Simulation summary

When tetragonal InSc2N3 in I4/mmm is calculated with PET-MAD-S 1.6 (machine-learned potential), the cell volume (12 atoms) is 141.2 Å³.
We ran PET-OMAD-S (machine-learned potential) on cubic GaPtLi2 in F-43m and found that its cell volume (16 atoms) is 214.7 Å³ and its volume per atom is 13.42 Å³.
When rhombohedral Bi2RuNaO6 in R3 is calculated with SevenNet-l3i5 (machine-learned potential), the conventional cell volume (hexagonal axes) is 430.0 Å³ and the number of formula units Z is 3.
When tetragonal Cu2NiMn in I4/mmm is calculated with r2SCAN, the unit cell volume (Z = 2) is 94.41 Å³.
When rhombohedral Al4InP5 in R3m is calculated with PBE, the volume of the conventional unit cell (hexagonal axes) is 656.7 Å³, the number of formula units Z is 3 and the volume per atom is 21.89 Å³.
We ran r2SCAN+rVV10 on tetragonal lanthanum monoantimonide in P4/mmm and found that its volume of the unit cell (Z = 1) is 59.96 Å³.
When orthorhombic AlRh2Sr2 in Immm is calculated with r2SCAN, the unit-cell volume (10 atoms) is 231.0 Å³.
We ran r2SCAN+D3(BJ) on C6H10INO2 in P-1 and found that its volume of the conventional unit cell is 398.1 Å³ and its number of formula units Z is 2.